{"formula": "Sr2GdCu2GaO7", "sg": "Ima2, no. 46", "xc": "r²SCAN and HSE06", "elastic constant (C11) [GPa]": 187, "elastic constant (C12) [GPa]": 78.1, "elastic constant (C13) [GPa]": 72.0, "elastic constant (C22) [GPa]": 233, "elastic constant (C23) [GPa]": 87.3, "elastic constant (C33) [GPa]": 258}
{"formula": "lithium gold oxide (Li5AuO4)", "sg": "C2/m, no. 12", "xc": "r2SCAN meta-GGA", "elastic constant (C46) [GPa]": 27.0}
{"formula": "NdNiSn intermetallic", "sg": "Pnma, no. 62", "xc": "r2SCAN meta-GGA", "elastic constant (C44) [GPa]": 48.4, "elastic constant (C55) [GPa]": 41.2, "elastic constant (C66) [GPa]": 49.4}
{"formula": "sodium borohydride", "sg": "P4_2/nmc, no. 137", "xc": "r2SCAN meta-GGA", "elastic constant (C11) [GPa]": 44.2, "elastic constant (C12) [GPa]": 7.7, "elastic constant (C13) [GPa]": 12.0, "elastic constant (C33) [GPa]": 49.1, "elastic constant (C44) [GPa]": 9.9, "elastic constant (C66) [GPa]": 8.9}
{"formula": "Dy2MoO6", "sg": "C2/c", "xc": "r2SCAN meta-GGA", "elastic constant (C44) [GPa]": 55.3, "elastic constant (C55) [GPa]": 69.9, "elastic constant (C66) [GPa]": 39.4, "elastic constant (C15) [GPa]": 22.1, "elastic constant (C25) [GPa]": 4.1, "elastic constant (C35) [GPa]": 7.0}
{"formula": "ScAs3O9", "sg": "Cc, no. 9", "xc": "r2SCAN meta-GGA", "elastic constant (C44) [GPa]": 30.3, "elastic constant (C55) [GPa]": 28.2, "elastic constant (C66) [GPa]": 40.9, "elastic constant (C15) [GPa]": -11.3, "elastic constant (C25) [GPa]": -2.4, "elastic constant (C35) [GPa]": -2.8}
{"formula": "MnNi4Sn intermetallic", "sg": "C2/m, no. 12", "xc": "r2SCAN meta-GGA", "elastic constant (C46) [GPa]": -7.3}
{"formula": "SiAs2Te4", "sg": "R-3m, no. 166", "xc": "r²SCAN+rVV10", "elastic constant (C11) [GPa]": 106, "elastic constant (C12) [GPa]": 21.5, "elastic constant (C13) [GPa]": 23.7, "elastic constant (C33) [GPa]": 43.0, "elastic constant (C44) [GPa]": 30.9, "elastic constant (C14) [GPa]": 14.5}